DFT results

Within r2SCAN+rVV10, amorphous 38.9La2O3–26.4SrO–23.6ZrO2–11.1TiO2 (mol%) (remark: a learned potential made the glass) is found to have a harmonic heat capacity (500 K) of 0.424 J/(g K) and a harmonic heat capacity (600 K) of 0.433 J/(g K).